Computed values

Pb2MgWO6 (R-3), temperature: 600, bands: hse06, doping: 21
functional: Boltzmann transport with scattering in proportion to the density of states (r2SCAN's bands fitted to HSE06's, with spin-orbit coupling)
Seebeck coefficient α with DOS-proportional scattering at an n-type doping level of 10²¹ cm⁻³ and 600 K: -81 μV K⁻¹
thermopower at 600 K for hole doping of 10²¹ cm⁻³ in the DOS scattering model: 32 μV K⁻¹

RbNbBr6 (I-4, #82), temperature: 600, doping: 21
functional: scattering in proportion to the density of states in r2SCAN with spin-orbit coupling
Seebeck coefficient α with DOS-proportional scattering at an n-type doping level of 10²¹ cm⁻³ and 600 K: -140 μV K⁻¹
thermopower at 600 K for hole doping of 10²¹ cm⁻³ in the DOS scattering model: 118 μV K⁻¹